At the r²SCAN and r²SCAN+rVV10 level, orthorhombic Cd2ZnSe2S in Cmc2_1 (remark: signs depend on the cell's orientation) shows a lattice contribution to the linear electro-optic coefficient r33 of 0.73 pm/V, a lattice contribution to the linear electro-optic coefficient r23 of -0.57 pm/V, a lattice contribution to the linear electro-optic coefficient r13 of -0.55 pm/V, a lattice contribution to the linear electro-optic coefficient r42 of -0.44 pm/V and a lattice contribution to the linear electro-optic coefficient r51 of -0.36 pm/V.